## orthorhombic Na₂PdS₂ (Cmc2₁)
DFT (r2SCAN) results
sodium phonon band centre: 150 cm-1
palladium phonon band centre: 153 cm-1
sulfur phonon band centre: 234 cm-1

## Sr2(O2)F2 (C2/m)
DFT (r2SCAN) results
strontium phonon band centre: 150 cm-1
oxygen phonon band centre: 367 cm-1
fluorine phonon band centre: 237 cm-1